Calculated properties

## La4Ni5PtMn2Si8 [I-42m]
HSE results
calculated energy band gap: 0.0 eV